Formula  Symmetry  Theory  Result
CdSc2O  R3m, No. 160  LDA  unit cell volume (hexagonal axes) 187.4 Å³; number of atoms in the cell 12
FeAsS  P21/c, No. 14  r2SCAN+rVV10  unit cell volume 169.1 Å³; number of formula units Z 4; volume per atom 14.09 Å³